According to r²SCAN, LaPd₂ScSi₂ (space group P3̄m1) has a field gradient Vzz (La) of -4.64 ×10²¹ V/m², a field gradient's asymmetry (La) of 0.00, a quadrupole coupling size (La) of 23.1 MHz, a highest NQR line (La) of 4.96 MHz, a field gradient Vzz (Sc) of 2.08 ×10²¹ V/m² and a field gradient's asymmetry (Sc) of 0.00.